Computed values

film of BaSnO3(100) on BaZrO3(100) by r2SCAN+rVV10 -> work of separation 3.11 J/m², shortest distance across 2.03 Å, interface dipole 1.89 eV
Nb12Bi3Sb (Pmmm) by r²SCAN -> plasma frequency 2.00 eV, rms Fermi velocity 2.98 ×10⁵ m/s, resistivity times mean free path 40.0 ×10⁻¹⁶ Ω m², lowest plasma frequency 1.94 eV, highest plasma frequency 2.09 eV, resistivity times mean free path along best axis 38.2 ×10⁻¹⁶ Ω m²
Sr4TiN4 (P-1) by r²SCAN -> electrons per atom (filled shells, Ti 3d) 2.5, band centre from the valence band top (filled shells, Ti 3d) -1.77 eV, electrons per atom (filled shells, N 2p) 4.6, band centre from the valence band top (filled shells, N 2p) -1.34 eV
YRh3In2 (P-3m1) by r²SCAN -> states at the Fermi level 0.30 per eV per atom
C18H10F2N2O4 (P-1) by r2SCAN+rVV10 -> electrons per atom (filled shells, C 2p) 2.5, band centre from the valence band top (filled shells, C 2p) -5.50 eV, electrons per atom (filled shells, H 1s) 0.6, band centre from the valence band top (filled shells, H 1s) -6.25 eV, electrons per atom (filled shells, O 2p) 4.6, band centre from the valence band top (filled shells, O 2p) -4.50 eV
Ni7Si (Fm-3m) by GGA-PBEsol -> formation energy -0.24 eV per atom
SrFe(SeO4)2 (P-1) by HSE -> calculated least direct gap 2.85 eV
Ti(0001)/MgTi2O5(001) contact by r2SCAN+rVV10 with HSE06 band edges (remark: this method failed a lab check: a barrier's change between two metals on one substrate) -> electron barrier 0.44 eV, hole barrier 4.01 eV